compound	symmetry	method	result
MgCoSb	P4/nmm, tetragonal	r²SCAN	Fermi-level DOS projected onto Co 3d orbitals (per eV per Co atom) 0.75; Fermi-level DOS projected onto Sb 5s orbitals (per eV per Sb atom) 0.020; Fermi-level DOS projected onto Sb 5p orbitals (per eV per Sb atom) 0.36
V3NiPt4	Pmmm, orthorhombic	r²SCAN	Fermi-level DOS projected onto V 3d orbitals (per eV per V atom) 1.13; Fermi-level DOS projected onto Ni 3d orbitals (per eV per Ni atom) 0.96; Fermi-level DOS projected onto Pt 5d orbitals (per eV per Pt atom) 0.35
Sc2CoAgC	P4/mmm, tetragonal	r²SCAN	Fermi-level DOS projected onto Sc 3d orbitals (per eV per Sc atom) 0.39; Fermi-level DOS projected onto Co 3d orbitals (per eV per Co atom) 0.42; Fermi-level DOS projected onto Ag 4d orbitals (per eV per Ag atom) 0.036; Fermi-level DOS projected onto C 2p orbitals (per eV per C atom) 0.091
Ba2MnGaTe5	Cmc21, orthorhombic	r²SCAN+rVV10	Fermi-level DOS projected onto Ba 5d orbitals (per eV per Ba atom) 0.053; Fermi-level DOS projected onto Mn 3d orbitals (per eV per Mn atom) 0.17; Fermi-level DOS projected onto Ga 4s orbitals (per eV per Ga atom) 0.002; Fermi-level DOS projected onto Ga 4p orbitals (per eV per Ga atom) 0.016; Fermi-level DOS projected onto Te 5s orbitals (per eV per Te atom) 0.006; Fermi-level DOS projected onto Te 5p orbitals (per eV per Te atom) 0.30
Y4TaN5	I4	r²SCAN	Fermi-level DOS projected onto Y 4d orbitals (per eV per Y atom) 0.31; Fermi-level DOS projected onto Ta 5d orbitals (per eV per Ta atom) 0.52; Fermi-level DOS projected onto N 2p orbitals (per eV per N atom) 0.076
LaCoPN	P4/nmm, tetragonal	r²SCAN	Fermi-level DOS projected onto La 5d orbitals (per eV per La atom) 0.38; Fermi-level DOS projected onto La 4f orbitals (per eV per La atom) 0.093; Fermi-level DOS projected onto Co 3d orbitals (per eV per Co atom) 0.63; Fermi-level DOS projected onto P 3p orbitals (per eV per P atom) 0.18; Fermi-level DOS projected onto N 2p orbitals (per eV per N atom) 0.10
BaHf2F11	Ibam, orthorhombic	r²SCAN	Fermi-level DOS projected onto Ba 5d orbitals (per eV per Ba atom) 0.024; Fermi-level DOS projected onto Hf 5d orbitals (per eV per Hf atom) 0.006; Fermi-level DOS projected onto F 2p orbitals (per eV per F atom) 1.05
Y2Pd4AlGe3	P-4m2, tetragonal	r²SCAN	Fermi-level DOS projected onto Y 4d orbitals (per eV per Y atom) 0.77; Fermi-level DOS projected onto Pd 4d orbitals (per eV per Pd atom) 0.31; Fermi-level DOS projected onto Al 3p orbitals (per eV per Al atom) 0.37; Fermi-level DOS projected onto Ge 4s orbitals (per eV per Ge atom) 0.032; Fermi-level DOS projected onto Ge 4p orbitals (per eV per Ge atom) 0.46